r2SCAN gives tetragonal Y₂TiInN (P4/mmm) a magnetic moment of 0.36 μ_B/atom.
r²SCAN+rVV10 gives Li2TiSnO2(AsO4)2 (P21/m) a magnetic moment of 0.00 μ_B/atom.
r²SCAN+rVV10 predicts that rhombohedral NaAc₂USe₆ (R3) has a magnetic moment of 0.00 μ_B/atom.
r²SCAN+U gives MgVSiO5 (Cc) a magnetic moment of 0.12 μ_B/atom.
r2SCAN gives orthorhombic Zr₂CrMnCo₂ (Cmcm) ((100) biaxial strain, ε = -1.5%) (remark: doubtful: it relaxed to a cell whose proportions differ from the given one's by over 8%) a magnetic moment of 1.08 μ_B/atom.
HSE06 predicts that rhombohedral PbCrF₆ (R3̄m) has a magnetic moment of 0.25 μ_B/atom.
r2SCAN predicts that TiFe4Zn (F-43m) (+0.8% biaxial strain in the (110) plane) (remark: doubtful) has a magnetic moment of 1.10 μ_B/atom.
As measured, Fe0.6Rh0.4 (alloy) has a saturation moment per atom of 2.26 μB (0 K). r2SCAN gives tetragonal Fe₃Rh₂ (I4/mmm) a magnetic moment of 2.28 μ_B/atom.